DFT-r2SCAN gives TaZn2Ga4 (space group I4/mmm) an average Bader charge of Ta of 0.77 e, an average Bader charge of Zn of -0.04 e and an average Bader charge of Ga of -0.17 e.
DFT-r2SCAN predicts that Ti4GeAsN2 (space group P-6m2) has an elastic stiffness constant C11 of 280 GPa, an elastic stiffness constant C12 of 117 GPa, an elastic stiffness constant C13 of 130 GPa, an elastic stiffness constant C33 of 336 GPa and an elastic stiffness constant C44 of 142 GPa.
DFT-r2SCAN gives shimazakiite-4O (calcium pyroborate) an elastic stiffness constant C11 of 120 GPa, an elastic stiffness constant C12 of 54.7 GPa, an elastic stiffness constant C13 of 65.6 GPa, an elastic stiffness constant C22 of 197 GPa, an elastic stiffness constant C23 of 64.9 GPa and an elastic stiffness constant C33 of 159 GPa.
r2SCAN+rVV10 gives Mg6TiO8 (space group Fm-3m) (remark: doubtful) an average electron effective mass of 3.01 m0.
r2SCAN+U predicts that monoclinic cesium iron oxide Cs9Fe2O8 (space group C2/c) has a dNN(Fe–O) of 1.87 Å and a dNN(Cs–O) of 2.86 Å.
DFT-r2SCAN predicts that a Cl(F) center (4-fold site) in rhombohedral sodium fluoride NaF3 (space group R-3m) (site fraction 1/24) has a ΔE_sub of 0.63 eV.
r2SCAN+rVV10 gives cubic CdSe(100) covered by cubic CuI(100), coincidence cell 3 an interface separation work (W_sep) of 1.24 J/m^2, a shortest interatomic distance across the interface of 2.36 Å and an interface dipole potential step of -0.03 eV.
DFT-r2SCAN gives tetragonal barium aluminum hafnium oxide BaAl2HfO6 (space group P4/mmm) a calculated smallest direct gap of 2.984 eV.
DFT-r2SCAN gives rhombohedral lithium dysprosium selenide LiDySe2 (space group R-3m) a bulk modulus B of 45 GPa.
DFT-r2SCAN predicts that Y in W at 800 K has a grain-boundary segregation free energy ΔG_seg of -1.774 eV, an E_seg,min of -2.039 eV and a misfit volume ΔV of 6.867 Å³.
DFT-r2SCAN gives trigonal platinum aluminum iridium oxide PtAlIrO6 (space group P-31c) a N_5d(EF) of Pt in states/(eV·Pt atom) of 0.36, a N_3p(EF) of Al in states/(eV·Al atom) of 0.017, a N_5d(EF) of Ir in states/(eV·Ir atom) of 1.03 and a N_2p(EF) of O in states/(eV·O atom) of 0.25.
HSE06@PBE predicts that a freestanding sheet of monoclinic GeBiSbTe4 (space group C2/m) (2 ML) has a calculated energy band gap of 0.85 eV. In the lab, bulk GeBiSbTe4 (trigonal, R-3m) shows a band gap of 0.2 eV.
r2SCAN+rVV10 gives the (011) surface plane of orthorhombic barium strontium tin oxide Ba2SrSnO (space group Imma) (terminated by Sn over 2 Ba) a work function of 2.98 eV.
r2SCAN+rVV10 predicts that orthorhombic YSiF7 (space group Pmmn) has a volume of 11.0 Å³/atom.
DFT-PBEsol predicts that a B(C) center in hexagonal V4SnC2Se (space group P-6m2) (site fraction 1/8) has a ΔE_sub of 0.29 eV.
r2SCAN + SOC gives p-type carriers in triclinic Cu2ZnSnSeS3 (space group P1) (remark: The undoped crystal's own electrons and holes change the coefficient by 10 μV/K or more up to 10¹⁹ per cm³ at 600 K and up to 10¹⁹ at 900 K, and the second set's often at heavier doping and lower temperature too. Those values, of which some even have their sign reversed, hang on the gap, and on giving electrons and holes the same relaxation time. r2SCAN usually makes a gap too narrow. HSE06 gives these bands a gap of 1.16 eV) a S (900 K, doping 1e+18 cm⁻³) of -111 μV/K, a S (900 K, doping 1e+19 cm⁻³) of 161 μV/K, a S (900 K, doping 1e+20 cm⁻³) of 340 μV/K and a S (900 K, doping 1e+21 cm⁻³) of 170 μV/K.